compound; space group; theory; remark; result
As3La2LiRh4; P-4m2; r2SCAN; -; mean interband ε2 from 800 to 2500 nm 31
Br6MnPt; R-3; r2SCAN; not the ground state; largest spin moment on one atom 4.516 μB